{"formula": "α-V₂O₅", "case": "S replacing O, Wyckoff position 4e at (0.25, 0.1, 0.49)", "xc": "r2SCAN+rVV10 with HSE06 band edges", "remark": "further charges may be stable", "emission FWHM at 300 K for hole capture in charge state +2 [eV]": 0.63}
{"formula": "RuC₄O₄", "sg": "No. 72", "case": "vacant O site, Wyckoff position 8j (0.09, 0.4, 0)", "xc": "HSE06", "(-/0) CTL above the VBM [eV]": 1.23, "(-/0) CTL below the CBM [eV]": 1.88, "(2-/-) CTL above the VBM [eV]": 1.80, "(2-/-) CTL below the CBM [eV]": 1.31}
{"formula": "RuTlNa₂Cl₈", "sg": "No. 10", "xc": "r2SCAN+rVV10", "net spin moment [μB per atom]": 0.00}
{"formula": "Cs4H3F", "sg": "I4/mmm", "xc": "PBEsol", "remark": "without LO-TO splitting", "highest-frequency Γ mode without LO–TO splitting [cm^-1]": 592}
{"formula": "Mg5S2Te3", "sg": "I-4m2", "xc": "PBEsol", "atomic volume [Å³ per atom]": 28.4}
{"formula": "CsZn₂BO₃Cl₂", "sg": "No. 155", "case": "hole transport", "xc": "HSE06 + SOC", "peak relaxation-time-normalized power factor at 300 K [×10¹⁰ W/(m K² s)]": 12, "peak relaxation-time-normalized power factor at 600 K [×10¹⁰ W/(m K² s)]": 18, "peak relaxation-time-normalized power factor at 900 K [×10¹⁰ W/(m K² s)]": 19}
{"formula": "MgTeO4", "sg": "Cmmm", "case": "at 600 K", "xc": "r2SCAN", "lattice thermal conductivity [W/m-K]": 13, "isotopically pure κ_ph [W/m-K]": 14, "lattice thermal conductivity at a grain size of 100 nm [W/m-K]": 9.2, "phonon thermal diffusivity D_ph [mm²/s]": 3.9, "C_V/V [MJ/(m³ K)]": 3.38, "anharmonic phonon linewidth as a percentage of phonon frequency (weighted by heat capacity)": 2.4}
{"formula": "SnZn₂Mg₃ (110)", "sg": "No. 123", "case": "7.0 Å slab", "xc": "BEEF-vdW", "work function φ [eV]": 4.12}
{"formula": "Na₂CsSbS₄", "sg": "No. 121", "xc": "r2SCAN+rVV10 shifted to the HSE06 gap", "direct absorption onset at α = 1 μm⁻¹ [eV]": 3.74, "calculated blueshift of the absorption onset from the bandgap [eV]": 0.18, "direct absorption onset at α = 10 μm⁻¹ [eV]": 3.97, "linear absorption coefficient (direct transitions, 589 nm) [per μm]": 0.00, "ideal solar conversion efficiency of a 0.5 micron thick PV cell without phonon-assisted absorption [%]": 0.4}
{"formula": "Mo₃K₂Te₄", "sg": "No. 221", "xc": "r2SCAN", "calculated electronic band gap [eV]": 0.45}
{"formula": "PaPdP2", "sg": "I4/mmm", "xc": "r2SCAN", "density of states at the Fermi level with spin-orbit coupling [per eV per atom]": 0.32}
{"formula": "YScIr2Ge4", "sg": "Immm", "xc": "r2SCAN", "Y-site V_zz [×10²¹ V/m²]": 6.07, "EFG asymmetry parameter η at the Y site": 0.55, "Sc-site V_zz [×10²¹ V/m²]": -1.02, "EFG asymmetry parameter η at the Sc site": 0.94, "Sc quadrupolar coupling constant C_Q (absolute value) [MHz]": 5.41, "highest Sc NQR frequency [MHz]": 1.05}
{"formula": "In₂Sr₃Ge", "sg": "No. 63", "xc": "r2SCAN with the coupling to phonons", "Sommerfeld coefficient γ (r2SCAN, SOC-corrected where applicable) [mJ/(mol K²)]": 7.53}
{"formula": "Cs2GaBSe4", "sg": "C2", "xc": "r2SCAN+rVV10", "Cs 5p PDOS per atom integrated over occupied states": 6.0, "occupied Cs 5p band centre relative to the VBM [eV]": -8.16, "Ga 4s PDOS per atom integrated over occupied states": 1.0, "occupied Ga 4s band centre relative to the VBM [eV]": -6.87, "Ga 4p PDOS per atom integrated over occupied states": 1.8, "B 2p PDOS per atom integrated over occupied states": 2.3}
{"formula": "PaNa₂Br₆", "sg": "No. 163", "xc": "r2SCAN+rVV10", "Pa 6d PDOS per atom integrated over occupied states": 2.2, "Pa 5f PDOS per atom integrated over occupied states": 1.8, "occupied Pa 5f band centre relative to the VBM [eV]": -1.29, "Br 4p PDOS per atom integrated over occupied states": 5.4, "occupied Br 4p band centre relative to the VBM [eV]": -3.38}
{"formula": "VYF₅", "sg": "No. 15", "xc": "r2SCAN+U", "avg. spin mag. moment per V (own + induced) [Bohr magnetons]": 3}